DFT results

Compound & Space group & Theory & Superconducting temperature by isotropic Eliashberg theory in r2SCAN, with any correction for spin-orbit coupling [K] \\
\hline
Ba1 Li10 Mg2 & Fmmm & isotropic Eliashberg theory in r2SCAN & 0.2 \\